Calculated properties

formula; space group; case; theory; remark; result
C2H6BaN8O4; C2/c; holes in the valence band; r2SCAN + spin-orbit coupling; The holes are so heavy that they may hop rather than move in bands, which the calculation assumes; "Seebeck coefficient at 600 K and a carrier concentration of 1e+18 cm⁻³ 776 μV K⁻¹; Seebeck coefficient at 600 K and a carrier concentration of 1e+19 cm⁻³ 577 μV K⁻¹; Seebeck coefficient at 600 K and a carrier concentration of 1e+20 cm⁻³ 379 μV K⁻¹; Seebeck coefficient at 600 K and a carrier concentration of 1e+21 cm⁻³ 182 μV K⁻¹"
Mg2O14Sb3Y3; R-3m; n-type conduction; HSE06 + spin-orbit coupling; -; "Seebeck coefficient at 600 K and a carrier concentration of 1e+18 cm⁻³ -467 μV K⁻¹; Seebeck coefficient at 600 K and a carrier concentration of 1e+19 cm⁻³ -272 μV K⁻¹; Seebeck coefficient at 600 K and a carrier concentration of 1e+20 cm⁻³ -106 μV K⁻¹"
Cs3TbF6; Fm-3m; electrons; HSE; -; "Seebeck coefficient at 600 K and a carrier concentration of 1e+18 cm⁻³ -489 μV K⁻¹; Seebeck coefficient at 600 K and a carrier concentration of 1e+19 cm⁻³ -293 μV K⁻¹; Seebeck coefficient at 600 K and a carrier concentration of 1e+20 cm⁻³ -120 μV K⁻¹"
CuGaSeTe; Cc; holes in the valence band; r2SCAN + spin-orbit coupling; The undoped crystal's own electrons and holes change the coefficient by 10 μV/K or more up to 10¹⁹ per cm³ at 900 K, and the second set's often at heavier doping and lower temperature too. Those values hang on the gap, and on giving electrons and holes the same relaxation time. r2SCAN usually makes a gap too narrow. HSE06 gives these bands a gap of 1.26 eV; "Seebeck coefficient at 600 K and a carrier concentration of 1e+18 cm⁻³ 566 μV K⁻¹; Seebeck coefficient at 600 K and a carrier concentration of 1e+19 cm⁻³ 377 μV K⁻¹; Seebeck coefficient at 600 K and a carrier concentration of 1e+20 cm⁻³ 204 μV K⁻¹; Seebeck coefficient at 600 K and a carrier concentration of 1e+21 cm⁻³ 92 μV K⁻¹"
BZO (BaZrO3); I4/mcm; holes in the valence band; r2SCAN + spin-orbit coupling; -; "Seebeck coefficient at 600 K and a carrier concentration of 1e+18 cm⁻³ 819 μV K⁻¹; Seebeck coefficient at 600 K and a carrier concentration of 1e+19 cm⁻³ 621 μV K⁻¹; Seebeck coefficient at 600 K and a carrier concentration of 1e+20 cm⁻³ 423 μV K⁻¹; Seebeck coefficient at 600 K and a carrier concentration of 1e+21 cm⁻³ 227 μV K⁻¹"
Ba5P4; Cmce; holes in the valence band; r2SCAN + spin-orbit coupling; The undoped crystal's own electrons and holes change the coefficient by 10 μV/K or more up to 10¹⁸ per cm³ at 900 K, and the second set's often at heavier doping and lower temperature too. Those values hang on the gap, and on giving electrons and holes the same relaxation time. r2SCAN usually makes a gap too narrow. HSE06 gives these bands a gap of 1.52 eV; "Seebeck coefficient at 600 K and a carrier concentration of 1e+18 cm⁻³ 640 μV K⁻¹; Seebeck coefficient at 600 K and a carrier concentration of 1e+19 cm⁻³ 443 μV K⁻¹; Seebeck coefficient at 600 K and a carrier concentration of 1e+20 cm⁻³ 253 μV K⁻¹; Seebeck coefficient at 600 K and a carrier concentration of 1e+21 cm⁻³ 89 μV K⁻¹"
ordered Ga0.2Al0.8Sb; Imm2; n-type conduction; r2SCAN + spin-orbit coupling; -; "Seebeck coefficient at 600 K and a carrier concentration of 1e+18 cm⁻³ -589 μV K⁻¹; Seebeck coefficient at 600 K and a carrier concentration of 1e+19 cm⁻³ -394 μV K⁻¹; Seebeck coefficient at 600 K and a carrier concentration of 1e+20 cm⁻³ -215 μV K⁻¹; Seebeck coefficient at 600 K and a carrier concentration of 1e+21 cm⁻³ -88 μV K⁻¹"
phenacite (beryllium orthosilicate); -; holes in the valence band; HSE06 + spin-orbit coupling; -; "Seebeck coefficient at 600 K and a carrier concentration of 1e+18 cm⁻³ 791 μV K⁻¹; Seebeck coefficient at 600 K and a carrier concentration of 1e+19 cm⁻³ 593 μV K⁻¹; Seebeck coefficient at 600 K and a carrier concentration of 1e+20 cm⁻³ 395 μV K⁻¹; Seebeck coefficient at 600 K and a carrier concentration of 1e+21 cm⁻³ 204 μV K⁻¹"
silver(I) selenide (Ag2Se); Pnma; n-type conduction; HSE06 + spin-orbit coupling; -; "Seebeck coefficient at 600 K and a carrier concentration of 1e+18 cm⁻³ -70 μV K⁻¹; Seebeck coefficient at 600 K and a carrier concentration of 1e+19 cm⁻³ -196 μV K⁻¹; Seebeck coefficient at 600 K and a carrier concentration of 1e+20 cm⁻³ -85 μV K⁻¹"
barium tetrapolyphosphate (Ba3P4O13); P-1; n-type conduction; r2SCAN + spin-orbit coupling; -; "Seebeck coefficient at 600 K and a carrier concentration of 1e+18 cm⁻³ -498 μV K⁻¹; Seebeck coefficient at 600 K and a carrier concentration of 1e+19 cm⁻³ -302 μV K⁻¹; Seebeck coefficient at 600 K and a carrier concentration of 1e+20 cm⁻³ -127 μV K⁻¹"
AuIn5S8; F-43m; n-type conduction; r2SCAN + spin-orbit coupling; The undoped crystal's own electrons and holes change the coefficient by 10 μV/K or more up to 10¹⁸ per cm³ at 300 K, up to 10¹⁹ at 600 K and up to 10¹⁹ at 900 K, and the second set's often at heavier doping and lower temperature too. Those values hang on the gap, and on giving electrons and holes the same relaxation time. r2SCAN usually makes a gap too narrow. HSE06 gives these bands a gap of 0.56 eV; "Seebeck coefficient at 600 K and a carrier concentration of 1e+18 cm⁻³ -83 μV K⁻¹; Seebeck coefficient at 600 K and a carrier concentration of 1e+19 cm⁻³ -87 μV K⁻¹; Seebeck coefficient at 600 K and a carrier concentration of 1e+20 cm⁻³ -46 μV K⁻¹"
Cu2O7Sr4; P21/c; n-type conduction; HSE06 + spin-orbit coupling; -; "Seebeck coefficient at 600 K and a carrier concentration of 1e+18 cm⁻³ -736 μV K⁻¹; Seebeck coefficient at 600 K and a carrier concentration of 1e+19 cm⁻³ -537 μV K⁻¹; Seebeck coefficient at 600 K and a carrier concentration of 1e+20 cm⁻³ -339 μV K⁻¹; Seebeck coefficient at 600 K and a carrier concentration of 1e+21 cm⁻³ -142 μV K⁻¹"
Sb2F7; P21/m; holes; HSE06 + spin-orbit coupling; -; "Seebeck coefficient at 600 K and a carrier concentration of 1e+18 cm⁻³ 709 μV K⁻¹; Seebeck coefficient at 600 K and a carrier concentration of 1e+19 cm⁻³ 511 μV K⁻¹; Seebeck coefficient at 600 K and a carrier concentration of 1e+20 cm⁻³ 315 μV K⁻¹; Seebeck coefficient at 600 K and a carrier concentration of 1e+21 cm⁻³ 139 μV K⁻¹"
caesium difluorophosphate (CsPO2F2); Pnma; n-type conduction; r2SCAN + spin-orbit coupling; -; "Seebeck coefficient at 600 K and a carrier concentration of 1e+18 cm⁻³ -500 μV K⁻¹; Seebeck coefficient at 600 K and a carrier concentration of 1e+19 cm⁻³ -304 μV K⁻¹; Seebeck coefficient at 600 K and a carrier concentration of 1e+20 cm⁻³ -128 μV K⁻¹"
orthorhombic perovskite strontium hafnium oxide; Pnma; holes in the valence band; HSE06 + spin-orbit coupling; -; "Seebeck coefficient at 600 K and a carrier concentration of 1e+18 cm⁻³ 862 μV K⁻¹; Seebeck coefficient at 600 K and a carrier concentration of 1e+19 cm⁻³ 664 μV K⁻¹; Seebeck coefficient at 600 K and a carrier concentration of 1e+20 cm⁻³ 466 μV K⁻¹; Seebeck coefficient at 600 K and a carrier concentration of 1e+21 cm⁻³ 270 μV K⁻¹"
O6TiY2Zn; P21/c; n-type conduction; r2SCAN + spin-orbit coupling; -; "Seebeck coefficient at 600 K and a carrier concentration of 1e+18 cm⁻³ -714 μV K⁻¹; Seebeck coefficient at 600 K and a carrier concentration of 1e+19 cm⁻³ -516 μV K⁻¹; Seebeck coefficient at 600 K and a carrier concentration of 1e+20 cm⁻³ -322 μV K⁻¹; Seebeck coefficient at 600 K and a carrier concentration of 1e+21 cm⁻³ -152 μV K⁻¹"